Simulation summary

HSE run on trigonal F6LiPbY (P-31c) finished: calculated least direct gap = 6.82 eV, calculated band gap with spin-orbit coupling = 6.17 eV, calculated least direct gap with spin-orbit coupling = 6.19 eV
r²SCAN run on trigonal CN2V6 (P-31m), (11-21) slab finished: work function = 4.39 eV
r²SCAN run on orthorhombic ordered Ta0.5Nb0.5Pd2 (Pmmm) finished: plasma frequency = 5.57 eV, rms Fermi velocity = 5.63 ×10⁵ m/s, resistivity times mean free path = 9.40 ×10⁻¹⁶ Ω m², lowest plasma frequency = 3.94 eV, highest plasma frequency = 6.59 eV, resistivity times mean free path along best axis = 6.70 ×10⁻¹⁶ Ω m²
r²SCAN run on LiBaBS3 (P21/c) finished: energy above hull = 0.0 meV/atom, cohesive energy = 4.61 eV/atom, density = 3.21 g/cm³
r²SCAN run on Co3(BO3)2 (Pnnm) finished: formation energy = -1.78 eV/atom
r²SCAN run on orthorhombic Au3In3Nd (Pmmn), (120) slab finished: work function = 4.10 eV
r2SCAN + SOC run on příbramite (CuSbSe2) (Pnma), electrons (remark: The undoped crystal's own electrons and holes change the coefficient by 10 μV/K or more up to 10¹⁸ per cm³ at 600 K and up to 10¹⁹ at 900 K, and the second set's often at heavier doping and lower temperature too. Those values hang on the gap, and on giving electrons and holes the same relaxation time. r2SCAN usually makes a gap too narrow) finished: Seebeck coefficient at 900 K (doping 1e+18 per cm³) = -312 μV/K, Seebeck coefficient at 900 K (doping 1e+19 per cm³) = -432 μV/K, Seebeck coefficient at 900 K (doping 1e+20 per cm³) = -335 μV/K, Seebeck coefficient at 900 K (doping 1e+21 per cm³) = -147 μV/K
r2SCAN+rVV10 run on hexagonal HfLa3Sb5 (P6_3/mcm) finished: mean phonon frequency (La) = 101 cm-1, mean phonon frequency (Hf) = 109 cm-1, mean phonon frequency (Sb) = 111 cm-1
the RPA on the bulk modulus (on r2SCAN's orbitals) run on tetragonal ordered MgSe0.5S0.5 (P-4m2) finished: bulk modulus by the RPA = 56.3 GPa
OFR2 run on hexagonal Sn2Ta (P6_222) finished: density of states within about 0.2 eV of the Fermi level = 0.496 states/eV per atom
r2SCAN+U run on monoclinic Cs2Cu2O6Pu (C2/m) finished: field gradient Vzz (Cs) = -2.53 ×10²¹ V/m², field gradient's asymmetry (Cs) = 0.95, quadrupole coupling size (Cs) = 0.210 MHz, highest NQR line (Cs) = 0.041 MHz, field gradient Vzz (Cu) = 3.85 ×10²¹ V/m², field gradient's asymmetry (Cu) = 0.61
r²SCAN run on Ba9Ca3Mo4N16 (P21) finished: mean electron effective mass = 1.00 m_e